Simulation summary

According to r²SCAN+rVV10, MFM-300(V(IV)) (C16H6O10V2) has an electron effective mass of 1.30 m_e.
According to HSE06 hybrid DFT, tetragonal PdNiSi (P4/nmm) has a density of states within about 0.2 eV of the Fermi level of 0.108 states/eV per atom, a shear modulus (Hill average) of 77.19 GPa, a Young's modulus (Hill average) of 205.5 GPa, an elastic constant C11 of 251.9 GPa, an elastic constant C12 of 187.2 GPa and an elastic constant C13 of 149.8 GPa.
According to r2SCAN meta-GGA, tetragonal Pd4P (I41/a) has an electrons per atom (filled shells, Pd 4d) of 9.2, a band centre from the Fermi level (filled shells, Pd 4d) of -3.00 eV, an electrons per atom (filled shells, P 3p) of 3.3 and a band centre from the Fermi level (filled shells, P 3p) of -5.80 eV.
At the r²SCAN+rVV10 level, P2/c ZnWO4(010) on Ibam Ba2ZnAs2(010) shows a work of separation of 0.96 J/m², a shortest distance across of 2.49 Å and an interface dipole of 2.13 eV.
At the HSE06 hybrid DFT level, trigonal AgCrSnCl6 (P312) shows a calculated band gap of 2.07 eV.
At the r2SCAN meta-GGA level, a hexagonal Mg3Pd(11-20) slab (P63/mmc) (6.9 Å thick film) shows a work function of 3.91 eV.
At the r2SCAN meta-GGA level, Ag3Sn (Pm-3m) shows a states at the Fermi level per eV per atom of its element (Ag 4d) of 0.052, a states at the Fermi level per eV per atom of its element (Sn 5s) of 0.086 and a states at the Fermi level per eV per atom of its element (Sn 5p) of 0.60.
According to r²SCAN+rVV10, trigonal WMo3Te2Se6 (P3m1) (absolute temperature 600 K) has a lattice thermal conductivity of 13 W/(m K), an isotopically pure lattice thermal conductivity of 14 W/(m K), a lattice thermal conductivity in 100 nm grains of 8.0 W/(m K), a lattice thermal diffusivity of 7.2 mm²/s, an isochoric heat capacity of 1.86 MJ/(m³ K) and a heat capacity weighted anharmonic linewidth percent of frequency of 0.73.
At the RPA@r²SCAN level, tetragonal YPt2Ge2 (I4/mmm) shows a formation energy of -0.82 eV/atom.
At the r²SCAN+U level, monoclinic LuFe4Cm3O12 (Pm) shows a nearest neighbours (Fe–O) of 1.99 Å, a nearest neighbours (Lu–O) of 2.20 Å and a nearest neighbours (Cm–O) of 2.31 Å.
According to DFT-LDA, monoclinic Sc3Hf2ZrNi6 (C2/m) (remark: doubtful: it includes the strain energy of another functional's geometry) has a formation energy of -0.45 eV/atom.
According to HSE06 hybrid DFT, a Fe-for-Bi substitution in epsilon-Bi2O3 (Pccn) has a transition level above valence band (+2/+1) of 0.32 eV, a transition level below conduction band (+2/+1) of 2.95 eV, a transition level above valence band (+1/0) of 0.63 eV, a transition level below conduction band (+1/0) of 2.64 eV, a transition level above valence band (0/-1) of 2.08 eV and a transition level below conduction band (0/-1) of 1.19 eV.
According to r²SCAN+rVV10, rhombohedral BaSr2As (R-3m) has a largest atomic moment of 0.10 μB, a magnetisation of 0.06 T and a size of the spin polarisation at Fermi level of 68 %.
At the r2SCAN meta-GGA level, orthorhombic Nb2FeB2 (Cmmm) shows a permittivity at 633 nm (ε1) of 6.8 and a permittivity at 633 nm (ε2) of 22.
At the r2SCAN meta-GGA level, orthorhombic SrZn2Al (Pnma) shows a quadrupole coupling size (Al) of 4.44 MHz and a highest NQR line (Al) of 1.18 MHz.
At the r²SCAN+rVV10 level, monoclinic PdSiTe4 (C2/m) shows a states at the Fermi level per eV per atom of its element (Pd 4d) of 0.16, a states at the Fermi level per eV per atom of its element (Si 3p) of 0.032, a states at the Fermi level per eV per atom of its element (Te 5s) of 0.007 and a states at the Fermi level per eV per atom of its element (Te 5p) of 0.17.
According to r2SCAN meta-GGA, trigonal Eu3Rh2H12 (P-3m1) has a calculated band gap of 0.07 eV.
At the MACE-MPA-0 (machine-learned potential) level, trigonal Ni2PtCu4Al3 (P3m1) shows a volume of 14.3 Å³/atom.
At the r²SCAN+rVV10 with HSE06 band edges level, a F-for-S substitution in tetragonal K5AgO2S (P4/mmm) (at the chemical potential limit most favorable to the defect) (remark: further charges may be stable) shows a formation energy with Fermi level at valence band top (charge +1) of -0.65 eV, a formation energy with Fermi level at valence band top (charge 0) of 2.05 eV and a formation energy with Fermi level at valence band top (charge -1) of 5.26 eV.
At the optB86b-vdW level, rhombohedral Zn2ScAlS5 (R3m) shows a formation energy of -1.19 eV/atom.
According to HSE06 hybrid DFT, Ca4P6O19 (P-1) has an electronic permittivity of 2.52, a refractive index of 1.59, a birefringence of 0.014, a reflectance below the gap of 0.051 and an electronic polarisability of 29.9 Å³ per formula unit.
According to r2SCAN meta-GGA, a Sn-for-Sb substitution in rhombohedral Fr5AgSb2 (R-3m) (1/8 substitution) has a net spin moment of the cell of 1 μB and a largest spin moment on one atom of 0.247 μB.
According to r2SCAN meta-GGA, GdCuO3 (R-3c) has a hole mass (in the ab plane) of 0.68 m_e and a hole mass (along c) of 0.94 m_e.
At the r2SCAN meta-GGA level, orthorhombic Li2B3O4F3 (P212121) shows an electron Frohlich coupling of 2.79, an electron polaron binding of 263 meV, an electron polaron mass of 1.3 m_e and a mean longitudinal polar phonon of 91 meV.
According to r²SCAN+rVV10, monoclinic K3Er2YS6 (C2/m) (remark: 4f levels left out) has a calculated band gap of 2.66 eV.
According to r2SCAN meta-GGA, orthorhombic Au4InSn5 (Immm) has a resistivity times mean free path along worst axis of 20.5 ×10⁻¹⁶ Ω m².
At the r2SCAN meta-GGA level, CuAmOSe (P4/nmm) shows an electrons per atom (filled shells, Cu 3d) of 9.8, a band centre from the Fermi level (filled shells, Cu 3d) of -2.37 eV, an electrons per atom (filled shells, Am 6d) of 1.3, a band centre from the Fermi level (filled shells, Am 6d) of -4.26 eV, an electrons per atom (filled shells, Am 5f) of 6.3 and a band centre from the Fermi level (filled shells, Am 5f) of -0.92 eV.
According to r2SCAN meta-GGA, CsRbCl2F8 (I-4) has an electrons per atom (filled shells, F 2p) of 5.4 and a band centre from the valence band top (filled shells, F 2p) of -2.88 eV.
According to r²SCAN, of the electrons alone, at long wavelengths, CaY4ReIr2AlH24 (R3m) has a refractive index of 2.241 and a birefringence of 0.018.
At the r2SCAN meta-GGA level, rhombohedral Ca2Zr7O16 (R-3) shows a bulk over shear modulus of 2.00, a longitudinal sound speed of 7.68 km/s, a transverse sound speed of 4.21 km/s, a mean sound speed of 4.69 km/s, a Debye temperature of 603 K and a minimum lattice thermal conductivity of 1.7 W/(m K).
At the r²SCAN+DMFT at 600 K with a fixed double counting level, L21 Fe2MnSi shows a resistivity's change with a tenth of the assumed scattering rate of 10 %, a paramagnet's power factor at 600 K by DMFT of 4.5 μW/(cm K²) and a paramagnet's electronic thermal conductivity at 600 K by DMFT of 5.1 W/(m K).
At the r²SCAN, harmonic level, rhombohedral Hf4N3 (R3m) shows a top of the phonon spectrum by r2SCAN of 569 cm⁻¹, a lowest phonon among the waves that double the cell (negative if imaginary) by r2SCAN of 25 cm⁻¹ and a ratio of the lowest phonon gap's upper edge to its lower by r2SCAN (1 if there is no gap) of 2.114.